Simulation summary

| Formula | Space group | Theory | Result |
|---|---|---|---|
| Ru2Ti3W | P4/mmm | BLYP | volume of the unit cell 93.90 Å³; number of formula units Z 1 |
| In2Al3P2As3 | Imm2 | GGA-PBEsol | unit cell volume (20 atoms) 476.1 Å³; volume per atom 23.81 Å³ |
| NaLi5H4At2 | C222 | PET-MAD-S 1.6 (machine-learned potential) | cell volume V (24 atoms) 386.4 Å³ |
| BiInO3 | Pnma | PET-OMAD-S+D3(BJ) (machine-learned potential) | unit cell volume (Z = 4) 267.6 Å³ |
| As2HfNiSr | I-4m2 | r2SCAN+rVV10 | unit cell volume 213.3 Å³; number of atoms in the cell 10 |
| Ba4CuAgAu8Sb6 | I-42m | MACE-MPA-0 (machine-learned potential) | cell volume (Z = 2) 1055 Å³ |
| Al3GaN6Sc2 | P4mm | SevenNet-0 (machine-learned potential) | unit cell volume (12 atoms) 117.2 Å³; volume per atom 9.764 Å³ |
| Ba2SbCl | Pnma | r2SCAN+rVV10 | volume of the unit cell 609.9 Å³; number of atoms in the cell 16; volume per atom 38.12 Å³ |